DFT results

Q: What does Boltzmann equation in r2SCAN+U, with Ta's mass set to 51 give for trirutile VTa2O6 (temperature: 300, grain: 50, mass of: Ta, mass: 51.0)?
A: The mean width of the phonons, as a share of their frequency, at 300 K by the Boltzmann equation in r2SCAN+U, with one element's mass changed is 2.56 %, the share of the lattice thermal conductivity that is tunnelling between modes at 300 K by the Boltzmann equation in r2SCAN+U, with one element's mass changed is 6.77 %, the share of the heat-carrying phonons' scattering that is by four-phonon collisions at 300 K by the Boltzmann equation in r2SCAN+U, with one element's mass changed is 8.4 % and the free path beyond which half of the heat is carried at 300 K by the Boltzmann equation in r2SCAN+U, with one element's mass changed is 33.8 nm.